Q: What does HSE06 give for RbCaSbBr6 in P312?
A: The cell volume V is 363.4 Å³ and the number of formula units Z is 1.

Q: What does SevenNet-l3i5 (machine-learned potential) give for Cu in Fm-3m?
A: The cell volume V is 47.16 Å³ and the number of atoms in the cell is 4.

Q: What does r2SCAN give for Bi7O6F9 in Aem2?
A: The cell volume V is 1382 Å³ and the number of atoms in the cell is 88.

Q: What does PBE give for CuLiRb2Br4 in Fddd?
A: The cell volume V (64 atoms) is 2110 Å³.

Q: What does LDA give for Ga3AlSb4 in P3m1?
A: The cell volume V (8 atoms) is 223.3 Å³.

Task: estimate the r2SCAN result for NiRh2Ge in Fm-3m.
Answer: cell volume V (16 atoms) 208.3 Å³

Q: What does PET-OMat-S (machine-learned potential) give for In4Li5 in P-3m1?
A: The cell volume V (9 atoms) is 176.1 Å³.

Q: What does PBE give for PbRuSrBaO6 in I-4?
A: The cell volume V is 300.4 Å³ and the number of formula units Z is 2.